formula, space group, system, method, lattice thermal conductivity along the a axis within a single 100 nm grain [W/m-K], grain-interior phonon thermal conductivity parallel to b at 100 nm grain size [W/m-K], c-axis κph within one 100 nm crystallite [W/m-K]
rhombohedral ZnBeS2, "R3m, no. 160", at 600 K, r²SCAN, 7.6, 7.6, 4.5